compound  symmetry  theory  E$_{f}$ [eV atom⁻¹]
Ba$_{2}$CoIn  R3m  PET-OMat-S (machine-learned potential)  0.03
Ba$_{3}$P$_{3}$O$_{10}$Cl  Pca2$_{1}$  optB88-vdW  -2.89